PBEsol predicts that Li2LuInO4 (I-4m2) (remark: doubtful) has a volume of the conventional unit cell (Z = 2) of 179.7 Å³ and a volume per atom of 11.23 Å³.
r2SCAN predicts that TiTaW4 (Cmmm) has a conventional cell volume of 194.5 Å³ and a number of formula units Z of 2.
PBEsol predicts that Ba3P2O2Se6 (P-3m1) has a unit-cell volume (Z = 1) of 347.6 Å³ and a volume per atom of 26.74 Å³.
HSE06 gives CuGaAlO2(PO4) (Cc) a unit-cell volume (40 atoms) of 736.8 Å³ and a volume per atom of 18.42 Å³.